DFT results

r²SCAN predicts that Sc4As3S in Cmmm has a unit cell volume (16 atoms) of 317.3 Å³.
PET-OMat-S (machine-learned potential) predicts that FeAl2Mg2S6 in C2/m, monoclinic has a volume of the unit cell (Z = 2) of 400.6 Å³.
r²SCAN+rVV10 predicts that IrSr2Ge in R3m, rhombohedral has a cell volume (hexagonal axes) of 389.9 Å³, a number of formula units Z of 3 and a volume per atom of 32.49 Å³.
PBEsol gives InAuTe2 in P3m1, trigonal a volume of the unit cell (4 atoms) of 133.8 Å³.
r²SCAN predicts that Lu2PoO2 in I4/mmm, tetragonal has a unit cell volume (Z = 2) of 187.3 Å³.
MACE-MPA-0 (machine-learned potential) predicts that Rh2OsTa in P4/mmm, tetragonal has a unit cell volume (Z = 1) of 59.84 Å³.
r²SCAN predicts that Al8Ni7Ti6Si8 in Fm-3m, cubic has a unit cell volume (Z = 4) of 1527 Å³.
PBE gives Fe4PrB4 in P42/n, tetragonal a volume of the unit cell of 191.0 Å³ and a number of formula units Z of 2.